Crystal; Space group; Theory; Remark; Net magnetic moment [μB per formula unit]
In2Ag5La; Pnma; r²SCAN; -; 0.00
Ba8CuIn2; C2/m; r²SCAN+rVV10; -; 0.00
HgTl2I4; I-42m; r²SCAN+rVV10; -; 0.00
LuBaTe2; R-3m; r²SCAN+rVV10; -; 0.00
NdSrON; P21/c; GGA-PBE; 4f moments left out; 0.00
dicalcium manganate; Pbam; r²SCAN+rVV10; other calculations of this phase find no net moment; 3.00
MoU3Tl2O12; C2/m; r²SCAN+U; -; 2.00
Cs4NaLiCo2F12; R3m; PBE0; another spin order may be lower; 8.0